Crystal, Space group, System, Theory, Remark, Result
SrCaAuCu, Amm2, -, r²SCAN+SOC, -, density of electronic states g(E) within roughly 0.2 eV on either side of the Fermi level 0.558 states/eV per atom; mean magnitude of the group velocity on the Fermi surface 4.642 10⁵ m/s
Nb₂V₂CN₃, P2/m, -, r2SCAN, -, density of electronic states g(E) within roughly 0.2 eV on either side of the Fermi level 0.436 states/eV per atom
Sc₃AlO, Cmmm, -, TM, -, density of electronic states g(E) within roughly 0.2 eV on either side of the Fermi level 0.528 states/eV per atom
Co7Al, Fm-3m, +0.75% uniaxial strain along [001], PBEsol, -, "density of electronic states g(E) within roughly 0.2 eV on either side of the Fermi level 1.321 states/eV per atom; DOS spin polarization near EF -62.52 %; highest spin moment of any atom 1.476 Bohr magnetons; elastic strain energy 0.285 meV atom⁻¹; σ (uniaxial, tension positive) 1.076 GPa"
ScRuCo2C, P4/mmm, -, r2SCAN, -, density of electronic states g(E) within roughly 0.2 eV on either side of the Fermi level 0.401 states/eV per atom; DOS spin polarization near EF -10.49 %; highest spin moment of any atom 1.022 Bohr magnetons
TaN, P-62m, -, TPSS, -, density of electronic states g(E) within roughly 0.2 eV on either side of the Fermi level 0.096 states/eV per atom; relative energy E_rel vs. the WC-type polymorph 7.040 meV atom⁻¹
Ta4RhFe3, P4/mmm, -, r2SCAN, -, density of electronic states g(E) within roughly 0.2 eV on either side of the Fermi level 0.788 states/eV per atom; DOS spin polarization near EF 37.76 %; highest spin moment of any atom 1.918 Bohr magnetons
Fe₄Ir, I4/m, uniaxial [110] strain of +3%, PBEsol+SOC, -, density of electronic states g(E) within roughly 0.2 eV on either side of the Fermi level 0.816 states/eV per atom; highest spin moment of any atom 2.592 Bohr magnetons; maximum magnitude of the site-projected orbital moment 0.096 Bohr magnetons
TaRu, P4/nmm, on the lattice of VRu, HSE06, -, density of electronic states g(E) within roughly 0.2 eV on either side of the Fermi level 0.433 states/eV per atom; mean magnitude of the group velocity on the Fermi surface 6.415 10⁵ m/s
Ir₃PtAl₄, R3̄m, -, TM, -, density of electronic states g(E) within roughly 0.2 eV on either side of the Fermi level 0.721 states/eV per atom
TaFe₃, Pm3̄m, -, MS-B86bl, -, density of electronic states g(E) within roughly 0.2 eV on either side of the Fermi level 0.624 states/eV per atom; mean magnitude of the group velocity on the Fermi surface 3.704 10⁵ m/s; DOS spin polarization near EF -39.23 %; highest spin moment of any atom 1.036 Bohr magnetons
Rh3NiAl4, P4/mmm, -, MS2, -, density of electronic states g(E) within roughly 0.2 eV on either side of the Fermi level 0.333 states/eV per atom
NpCo2Si2, I4/mmm, -, LDA, "not the ground state; doubtful: the run may have ended in a false, metastable or unconverged electronic or spin state", density of electronic states g(E) within roughly 0.2 eV on either side of the Fermi level 3.082 states/eV per atom; DOS spin polarization near EF 3.32 %; highest spin moment of any atom 0.116 Bohr magnetons
Co₂Pd₃Ni, C2/m, -, r2SCAN, -, density of electronic states g(E) within roughly 0.2 eV on either side of the Fermi level 0.867 states/eV per atom; DOS spin polarization near EF -70.16 %; highest spin moment of any atom 2.137 Bohr magnetons
(112̄0) Mg₂Pd₄In₃ surface, P3̄m1, 9.1-Å-thick slab, HSE06, -, density of electronic states g(E) within roughly 0.2 eV on either side of the Fermi level 0.329 states/eV per atom
Fe7Pt, I4/mmm, -, N12, -, density of electronic states g(E) within roughly 0.2 eV on either side of the Fermi level 0.730 states/eV per atom; DOS spin polarization near EF -24.38 %; highest spin moment of any atom 2.572 Bohr magnetons